compound; space group; system; functional; remark; result
CuGd3O6(110) surface; P-1, No. 2; 5.9 Å film; DFT (PBEsol); doubtful: the cells may differ in a second way, such as a distortion that only some of them made, so their differences needn't come from the stated change; specific surface energy 0.87 J/m2
VCuO4; Imma, No. 74; -; r2SCAN+rVV10 shifted to the HSE06 gap; -; "static refractive index n(0) 2.65; ε_inf 7.02; refractive index n (λ = 589 nm) 3.04; long-wavelength Δn 0.921; refractive-index anisotropy at 589 nm 1.257; E_onset (direct absorption, α = 1/μm) 2.34 eV"
Pt5TaTi4; P4/mmm, No. 123; -; r2SCAN meta-GGA; -; volume 15.5 Å3/atom
Rh2SbAs; Pmc21, No. 26; -; HSE06 hybrid DFT; -; computed band gap with SOC 0.00 eV